compound & space group & system & method & remark & result \\
\hline
FeCuAl & P4/nmm, tetragonal & (100) surface, 4.4 Å slab & PBEsol+DMFT & - & largest persistent d-electron local moment in the paramagnet 2.552 μ_B; max. instantaneous d moment 2.733 μ_B \\
TlHg5Cl11 & C2/m, monoclinic & - & r2SCAN+rVV10 & - & root-mean-square displacement of Tl along one axis at 0 K 0.058 Å; root-mean-square displacement of Hg along one axis at 0 K 0.046 Å; root-mean-square displacement of Cl along one axis at 0 K 0.066 Å \\
SmPdP & P63/mmc, hexagonal & - & DFT-r2SCAN & - & elastic shear modulus 51.9 GPa; E 136 GPa; Poisson ratio 0.31; mass per unit volume 8.14 g/cm³; bulk modulus 117 GPa; universal anisotropy index (5G_V/G_R + K_V/K_R − 6) 0.16 \\
RbAsCl4 & C2, monoclinic & - & DFT-PBEsol & - & calculated VBM–CBM gap 3.01 eV \\
pseudolyonsite (Cu3V2O8) & - & (001) surface, O (out of VO) termination above O, V (out of VO) and Cu & DFT-r2SCAN & - & occupied surface-state energy referenced to the valence band top 0.21 eV; energy of the lowest unoccupied surface state below the CBM 0.43 eV; average surface stress (f_xx + f_yy)/2 (positive in tension) -0.5 N/m \\
LaScMnGe2 & I-4m2, tetragonal & - & DFT-r2SCAN & - & ρλ figure of merit along the worst transport axis 192 ×10⁻¹⁶ Ω m² \\
CdBe2STe2 & C222, orthorhombic & - & PET-OMAD-S (machine-learned potential) & - & minimum optical phonon frequency ω_min at the Γ point (imaginary modes negative) 30.17 cm⁻¹ \\
UAuSi & P-6m2, hexagonal & - & DFT-r2SCAN & - & electronic density of states at the Fermi level N(E_F) 0.75 per eV per atom \\
Ga2AlP2As & I-4m2 & -2.25% biaxial strain in the (001) plane, other dimensions held & GFN1-xTB (tight binding) & - & energy difference ΔE with respect to the unstrained lattice 10.96 meV atom⁻¹; average in-plane stress (tensile positive) -3.707 GPa \\
Sc2Ni2Pd & P4/mbm, tetragonal & - & DFT-r2SCAN & - & elastic constant C11 169 GPa; elastic constant C12 123 GPa; elastic constant C13 99.7 GPa; elastic constant C33 147 GPa; elastic constant C44 49.2 GPa; elastic constant C66 33.3 GPa \\
zincblende GaP & - & Si on the Ga site neighboring O on the P site & DFT-HSE06 & O_P–Si_Ga(-2) has rearranged away from the named sites & pair binding energy for O_P′ + Si_Ga^• + 2 e⁻ -> (O_P–Si_Ga)′′ (isolated defects minus complex) 1.58 eV \\
Na2S·5H2O & Cmcm & - & r2SCAN+rVV10 & - & root-mean-square displacement of Na along one axis at 298 K 0.145 Å; root-mean-square displacement of O along one axis at 298 K 0.154 Å; root-mean-square displacement of H along one axis at 298 K 0.198 Å; root-mean-square displacement of S along one axis at 298 K 0.128 Å \\
EuNi2P2 & I4/mmm, tetragonal & - & DFT-r2SCAN & - & elastic constant C11 245 GPa; elastic constant C12 52.6 GPa; elastic constant C13 74.3 GPa; elastic constant C33 159 GPa; elastic constant C44 98.8 GPa; elastic constant C66 61.4 GPa \\
La2Ru2Al3 & C2/m, monoclinic & - & DFT-r2SCAN & - & absorption cross section per unit volume of a small sphere in water from 400 to 700 nm 15 μm²/μm³; absorption cross section per unit volume of a small sphere in water from 700 to 1350 nm 4.5 μm²/μm³ \\
NASICON-type RbZr2(PO4)3 & - & absolute temperature 300 K & DFT-r2SCAN & - & thermal-conductivity-weighted median phonon group velocity 2.5 km/s \\
ordered Cs0.75Na0.25Sn & Cmcm, orthorhombic & - & DFT-r2SCAN & - & nearest-neighbour Sn–Sn distance 2.91 Å; nearest-neighbour Na–Sn distance 3.20 Å; nearest-neighbour Cs–Sn distance 3.85 Å \\
C4H4BrN2NaO3 & C2/c & - & r2SCAN+rVV10 & without LO-TO splitting & highest-frequency Γ mode without LO–TO splitting 3251 cm⁻¹ \\
ZnAl2Te2Se2 & C2, monoclinic & - & r2SCAN+rVV10 & - & total magnetic moment per atom 0.00 Bohr magnetons per atom \\
ordered Hf1.5Zr0.5CN & R3m, rhombohedral & - & DFT-r2SCAN & - & lattice constant a 3.252 Å; lattice parameter c 31.94 Å \\
ordered Cd0.8Mg0.2S0.2Te0.8 & R3m, rhombohedral & - & PBEsol+D3(BJ) & doubtful: it includes the strain energy of another functional's geometry & ΔE_f -0.40 eV atom⁻¹ \\
RbAuThTe3 & Cmcm, orthorhombic & - & r2SCAN+rVV10 & - & nearest-neighbour Au–Te distance 2.77 Å; nearest-neighbour Th–Te distance 3.12 Å; nearest-neighbour Rb–Te distance 3.63 Å \\
YP5O14 & C2/c & Cl on O's site, site 8f at 0.08 0.07 0.09 & r2SCAN with HSE06 band edges & - & (1-/1+) transition level above the valence band 4.08 eV; (1-/1+) transition level below the conduction band 3.42 eV \\
BiAlSeCl4 & I-4, tetragonal & - & r2SCAN+rVV10 & - & elastic shear modulus 8.0 GPa; E 20.9 GPa; Poisson ratio 0.31; mass per unit volume 3.82 g/cm³; bulk modulus 17.9 GPa; universal anisotropy index (5G_V/G_R + K_V/K_R − 6) 0.50 \\
La5Ru2Pt2 & Cmce & - & DFT-r2SCAN & - & calculated VBM–CBM gap 0.00 eV \\
MoPt4Cu & C2/m, monoclinic & - & DFT-r2SCAN & - & CIELAB lightness L* 86; color coordinate a* 0.00; b* (CIELAB color) 1; C* (CIELAB color) 1 \\
Sc4GaGeC2 & P-6m2, hexagonal & - & DFT-r2SCAN & - & spectral width of the indefinite-permittivity range 0.56 eV; average interband ε₂ between 800 and 2500 nm 14 \\
MgCd4Se5 & I-4 & - & HLE17 & - & electron effective mass 0.17 m0 \\
ZnAsP & R3m, rhombohedral & - & MACE-MPA-0 (machine-learned potential) & - & C11 86.05 GPa; C12 45.01 GPa; C13 25.72 GPa; C33 84.71 GPa; C44 -2.42 GPa; highest zone-center phonon frequency of the computed cell 260.5 cm⁻¹ \\
ZnMnAlS4 & Imma, orthorhombic & - & DFT-HSE06 & - & calculated VBM–CBM gap 0.00 eV \\
La5Pb3I & P63/mcm, hexagonal & - & DFT-r2SCAN & - & ΔE_f -0.96 eV atom⁻¹ \\
RbErZnTe3 & Cmcm, orthorhombic & - & r2SCAN+rVV10 & - & root-mean-square displacement of Rb along one axis at 298 K 0.163 Å; root-mean-square displacement of Er along one axis at 298 K 0.114 Å; root-mean-square displacement of Zn along one axis at 298 K 0.130 Å; root-mean-square displacement of Te along one axis at 298 K 0.115 Å \\
weberite-type Gd3NbO7 & Cmcm, orthorhombic & - & DFT-PBEsol & has imaginary modes; without LO-TO splitting & highest-frequency Γ mode without LO–TO splitting 821 cm⁻¹ \\